Computed values

LDA run on NaSH (R3m) finished: unit cell volume (hexagonal axes, 9 atoms) = 139.3 Å³, volume per atom = 15.48 Å³
r²SCAN+rVV10 run on SrHgBr4 (I41/a) finished: unit-cell volume = 764.2 Å³, number of atoms in the cell = 24
r2SCAN run on V₃WS₆ (P6₃22) finished: cell volume = 323.4 Å³, number of atoms in the cell = 20
LAK run on CaMgSi (Pnma) finished: unit cell volume = 270.7 Å³, number of atoms in the cell = 12, volume per atom = 22.56 Å³
PET-OMat-S (machine-learned potential) run on Au₃In (Pm-3m) finished: unit cell volume (4 atoms) = 75.82 Å³
r2SCAN run on Co₂Ni₃Pt (R-3m) finished: volume of the conventional unit cell (hexagonal axes, 36 atoms) = 415.4 Å³
MS2 run on TaNbO₅ (P2/m) finished: unit cell volume = 175.0 Å³, number of formula units Z = 2, volume per atom = 12.50 Å³
r2SCAN run on Sc₆MnNi₅ (Pmma) finished: volume of the conventional unit cell = 389.5 Å³, number of atoms in the cell = 24, volume per atom = 16.23 Å³
PBEsol run on Mg₄LaY (F-43m) finished: volume of the conventional unit cell = 630.3 Å³, number of atoms in the cell = 24, volume per atom = 26.26 Å³
LDA run on GeSn₂C₂ (R3m) finished: unit-cell volume (hexagonal axes, Z = 6) = 500.0 Å³
PBEsol run on SrCdF₄ (P4/mmm) finished: cell volume V (6 atoms) = 87.00 Å³, volume per atom = 14.50 Å³
r²SCAN+rVV10 run on CsSrBi (P4/nmm) finished: cell volume V (6 atoms) = 295.0 Å³, volume per atom = 49.16 Å³
optB86b-vdW run on Ca4LaO(BO3)3 (Cm) finished: unit cell volume (Z = 2) = 463.7 Å³
r2SCAN run on Sr5O4 (I4/m) finished: volume of the unit cell (18 atoms) = 362.9 Å³
PET-OMat-S (machine-learned potential) run on Al₄AsSb₃ (P-43m) finished: unit cell volume (8 atoms) = 227.7 Å³
HSE06 run on Cs2TiI6 (Fm-3m) finished: cell volume = 1617 Å³, number of atoms in the cell = 36, volume per atom = 44.93 Å³